First-principles data

With PBEsol+DMFT at 600 K with a fixed double counting, paramagnetic, we obtain for MnNi₂ (P4/mmm, no. 123) (double counting: fixed, bands: pbesol, kelvin: 600) a paramagnet's gap by DMFT of 0.0 eV, a paramagnet's largest lasting local moment along one axis by DMFT of 3.42 μB and a largest instantaneous local moment along one axis by DMFT of 3.61 μB. Calculations on Sr₂Fe₂Sn₂N (C2/m, no. 12) with r²SCAN+DMFT at 600 K with a fixed double counting, paramagnetic yield a paramagnet's gap by DMFT of 0.0 eV, a largest instantaneous local moment along one axis by DMFT of 2.13 μB and a paramagnet's largest lasting local moment along one axis by DMFT of 1.01 μB.